* rhombohedral AgScO₂(011̄2)/tetragonal LaCuOS(001): r2SCAN+rVV10 ideal work of separation (W_sep) 0.94 J m-2, minimum atom–atom distance between film and substrate 1.95 angstrom, dipole potential step across the interface -0.25 eV
* Ir₂MoTa [P4/mmm, #123]: r2SCAN perceptual lightness L* 79, colour parameter a* -1, b* 0.00, C*ab 1